Calculations on 34.2In$_{2}$O$_{3}$–65.8ZnO glass (mol%) with r2SCAN+rVV10 (remark: a learned potential made the glass; this method failed its lab check; its conductivities tend to be low) yield a Allen-Feldman thermal conductivity (100 K) of 0.451 W/(m K), a Allen-Feldman thermal conductivity (150 K) of 0.578 W/(m K), a Allen-Feldman thermal conductivity (200 K) of 0.664 W/(m K), a Allen-Feldman thermal conductivity (250 K) of 0.722 W/(m K), a Allen-Feldman thermal conductivity (400 K) of 0.808 W/(m K) and a Allen-Feldman thermal conductivity (500 K) of 0.832 W/(m K).
Calculations on TiO$_{2}$(B) with HSE06 yield a formation energy of -3.26 eV per atom. As measured, TiO2 (phase not stated) has a formation enthalpy of -944.7 kJ/mol (298 K).
With r2SCAN+U, we obtain for BaCo(SeO3)2 (Pnma) (at 300 K) a lattice thermal conductivity within one 100 nm grain (a) of 1.1 W/(m K), a lattice thermal conductivity within one 100 nm grain (b) of 2.0 W/(m K) and a lattice thermal conductivity within one 100 nm grain (c) of 1.0 W/(m K).
Calculations on α-Ti ((10$\bar{1}$0)-plane biaxial strain: +2.4%, cell clamped out of plane) with r²SCAN (remark: without LO-TO splitting) yield a highest zone-center phonon frequency of 147 cm⁻¹.
Calculations on monoclinic GaSbTe$_{3}$ (P2$_{1}$/m, No. 11) with r2SCAN+rVV10 yield an elastic constant (C46) of -1.7 GPa.
With r2SCAN shifted to the HSE06 gap, we obtain for orthorhombic Na$_{2}$BeSe$_{2}$ (Ibam, No. 72) a refractive index at 589 nm (along a) of 2.18, a refractive index at 589 nm (along b) of 2.17 and a refractive index at 589 nm (along c) of 2.25.
Calculations on N$_{55}$Si$_{40}$H$_{5}$ glass (density 2.577 g/cm³) with r2SCAN+rVV10 (remark: a learned potential made the glass; the glass is under strong stress) yield a pressure of -10.2 GPa.
With r²SCAN, we obtain for monoclinic Nb$_{2}$Cr$_{4}$Si$_{3}$C$_{3}$ (C2/c, No. 15) a field gradient Vzz (Nb) of -4.53 ×10²¹ V/m², a field gradient's asymmetry (Nb) of 0.28, a quadrupole coupling size (Nb) of 35.0 MHz and a highest NQR line (Nb) of 5.80 MHz.
With PET-OMat-S (machine-learned potential), we obtain for trigonal Tl$_{2}$S (P$\bar{3}$m1, No. 164) (at the lattice parameters of Tl$_{2}$Se) (remark: without LO-TO splitting) a highest zone-center phonon frequency of 164 cm⁻¹.
With a learned potential, on slabs that it relaxed and DFT didn't, we obtain for trigonal Ti$_{6}$Ga$_{2}$C$_{3}$Bi$_{2}$ (P$\bar{3}$m1, No. 164) a mean surface energy of the equilibrium shape, from slabs that a learned potential relaxed and DFT didn't of 0.51 J/m², a share of the equilibrium shape on its main form of face, from slabs that a learned potential relaxed and DFT didn't of 79 %, a flatness of the equilibrium shape, from slabs that a learned potential relaxed and DFT didn't of 6.76, an elongation of the equilibrium shape, from slabs that a learned potential relaxed and DFT didn't of 1 and a sphericity of the equilibrium shape, from slabs that a learned potential relaxed and DFT didn't of 0.53.
Calculations on monoclinic YScZrO$_{5}$ (P2$_{1}$/c, No. 14) with r²SCAN yield a density of 5.03 g/cm³, an energy above competing phases of 33 meV/atom and a cohesive energy of 7.31 eV/atom.
With SevenNet-l3i5 (machine-learned potential), we obtain for a neutral indium vacancy in trigonal SrInGeH (P3m1, No. 156) (pure-element reservoirs, 36-atom supercell) a formation energy of 1.33 eV.